Computed values

monoclinic C2H10N2OSe3W (P2_1/c, no. 14), on the lattice of C2H10N2OS3W | r2SCAN+D3(BJ) (remark: doubtful: two programs disagree under rVV10) | electron effective mass: 3.05 electron masses
Mg5Zn4Sn (P4/mmm) | r2SCAN | states at Fermi level with spin-orbit coupling: 0.38 per eV per atom
trigonal Ti2S (P-3m1, no. 164), on the lattice of Zr2S | PBEsol+DMFT | largest lasting moment of a d shell in the paramagnet: 0.178 μB | largest instantaneous moment of a d shell: 1.675 μB | mass enhancement of the quasiparticles: 1.314
rhombohedral Ti4Fe8GeSi3 (R-3m, no. 166) | HSE06 | computed band gap with spin-orbit coupling: 1.88 eV